Computed values

* CaZrTi2O7 in P-1: r2SCAN highest vibration at Γ, without the longitudinal shift 832 cm⁻¹, strongest Raman line between 120 and 400 cm⁻¹ 176 cm⁻¹, scattering efficiency of the strongest Raman line between 120 and 400 cm⁻¹ 164.6 10⁻⁹ per cm and steradian, share of the strongest Raman line between 120 and 400 cm⁻¹ in the spectrum's area 7 %, scattering efficiency of all the Raman lines between 120 and 400 cm⁻¹, longitudinal ones aside 1320.0 10⁻⁹ per cm and steradian